DFT results

| formula | symmetry | theory | remark | result |
|---|---|---|---|---|
| La2MnAlO6 | R-3 | DFT (PBE) | - | cell volume V (hexagonal axes, 30 atoms) 351.8 Å³ |
| CaIr2SiGe | I4mm, tetragonal | vdW-DF-cx | - | cell volume V (Z = 2) 172.4 Å³; volume per atom 17.24 Å³ |
| ordered Zr0.75Ti0.25O2 | P4/mmm, tetragonal | r2SCAN meta-GGA | - | cell volume V (12 atoms) 126.7 Å³; volume per atom 10.56 Å³ |
| Nb4Ru2NiAl9 | P4mm, tetragonal | BEEF-vdW | - | cell volume V (Z = 1) 247.5 Å³ |
| Zr4MoTc7 | P-3m1, trigonal | DFT (PBEsol) | - | cell volume V 201.7 Å³; number of atoms in the cell 12 |
| WPt2Cu | Pmmm, orthorhombic | DFT (PBEsol) | - | cell volume V (Z = 1) 56.91 Å³ |
| Pt6Cu5As | C2/m, monoclinic | r2SCAN meta-GGA | - | cell volume V 335.5 Å³; number of atoms in the cell 24 |
| alpha-GeTe | R3m, rhombohedral | SCAN | - | cell volume V (hexagonal axes) 158.3 Å³; number of formula units Z 3 |
| NaNb4C2N3 | R-3m, rhombohedral | r2SCAN meta-GGA | - | cell volume V (hexagonal axes) 343.2 Å³; number of atoms in the cell 30; volume per atom 11.44 Å³ |
| Ni6Cu3Ga2Si | I4/mmm, tetragonal | r2SCAN meta-GGA | - | cell volume V 266.9 Å³; number of formula units Z 2 |
| GaSnSb | P-3m1, trigonal | HSE06 hybrid DFT | - | cell volume V 188.0 Å³; number of atoms in the cell 6; volume per atom 31.33 Å³ |
| IrNi2MgB | P4/mmm, tetragonal | r2SCAN meta-GGA | - | cell volume V (5 atoms) 60.17 Å³ |
| SrCaCo4O4 | I422, tetragonal | r2SCAN meta-GGA | - | cell volume V 310.8 Å³; number of atoms in the cell 20 |
| YC | C2/m | r²SCAN+rVV10 | - | cell volume V 468.2 Å³; number of formula units Z 14; volume per atom 16.72 Å³ |
| Pd3Pt3SiGe2 | Pm | DFT (PBEsol) | - | cell volume V 133.0 Å³; number of atoms in the cell 9 |
| Li4Fe6O11 | C2, monoclinic | r2SCAN meta-GGA | - | cell volume V 485.9 Å³; number of formula units Z 2; volume per atom 11.57 Å³ |
| SrO2 | Cmcm, orthorhombic | PBEsol+D3 | doubtful: it relaxed to a cell whose proportions differ from the given one's by over 8% | cell volume V 197.4 Å³; number of formula units Z 4; volume per atom 16.45 Å³ |
| tetragonal Mn2Sb | P4/nmm, tetragonal | DFT (PBEsol) | not the ground state | cell volume V (6 atoms) 92.98 Å³ |
| AuGaOS | P3m1, trigonal | SevenNet-l3i5 (machine-learned potential) | - | cell volume V (4 atoms) 67.12 Å³; volume per atom 16.78 Å³ |
| Zn4SnGeO8 | F-43m | r²SCAN+rVV10 | - | cell volume V 607.5 Å³; number of formula units Z 4 |
| BaSrLaFeO6 | F-43m, cubic | r2SCAN meta-GGA | not the ground state | cell volume V 578.6 Å³; number of formula units Z 4; volume per atom 14.47 Å³ |
| ZnAl2GeN4 | Pmn21 | HSE06 hybrid DFT | - | cell volume V (Z = 2) 173.9 Å³ |
| B2 CoSi | - | MS2 | - | cell volume V 21.13 Å³; number of atoms in the cell 2 |
| Sb2TeSe2 | R-3m, rhombohedral | r²SCAN+rVV10 | - | cell volume V (hexagonal axes, Z = 3) 434.1 Å³ |
| In3Ga4Sb3As4 | R3m | r2SCAN meta-GGA | - | cell volume V (hexagonal axes, Z = 3) 1170 Å³ |
| Ti2CuAl2 | I4mm, tetragonal | DFT (PBEsol) | - | cell volume V (10 atoms) 147.5 Å³ |
| GaBSb2 | P-4m2, tetragonal | MS2 | - | cell volume V 91.00 Å³; number of atoms in the cell 4 |
| InSb3Se2Te4 | Pm, monoclinic | PET-MAD-S 1.6+D3(BJ) (machine-learned potential) | - | cell volume V 304.3 Å³; number of atoms in the cell 10 |
| Al3InGaAs5 | Pm | r2SCAN meta-GGA | - | cell volume V (20 atoms) 477.2 Å³ |
| HfTi3N | Pmn21 | r2SCAN meta-GGA | - | cell volume V (10 atoms) 155.5 Å³ |
| RbLiMnO3 | P-1, triclinic | r²SCAN+U | - | cell volume V (Z = 2) 163.4 Å³; volume per atom 13.62 Å³ |
| CaGa2Bi2O7 | R32, rhombohedral | SevenNet-l3i5 (machine-learned potential) | - | cell volume V (hexagonal axes, Z = 3) 608.7 Å³; volume per atom 16.91 Å³ |